orthorhombic OsDy2B6 [Pbam]
functional: r2SCAN
B_0: 220 GPa

LaIrAl6 [P4/mmm], Zr substituting for La, 1 in 4
functional: PET-OMAD-S (machine-learned potential)
ΔE_sub: 1.0 eV

cubic Zn13Sr [Fm-3c]
functional: r2SCAN
remark: metallic, and in good metals electrons carry most of the heat
B/G: 1.47
longitudinal elastic wave velocity (v_l): 4.80 km/s
transverse sound velocity: 2.86 km/s
mean acoustic wave velocity: 3.17 km/s
T_D: 376 K
amorphous limit of the lattice thermal conductivity: 0.93 W/(m K)

CsSnGaF6 [P1], -3.6% uniaxial strain along [001]
functional: CAM-B3LYP
remark: doubtful: this method may have relaxed the cell to another structure than the given one; without LO-TO splitting
highest phonon wavenumber at q = 0 (without LO–TO splitting): 578 cm-1